## O6 Os1 Rb1 U1 [Imma, #74]
r2SCAN results
mh* (∥ a): 0.38 mₑ
hole effective mass along c: 5.4 mₑ
m*h,b: 9.6 mₑ

## Ba3 Bi2 Pt1 Sr1 [Immm, #71]
r²SCAN+rVV10 results
calculated SOC-corrected minimum direct gap: 0.56 eV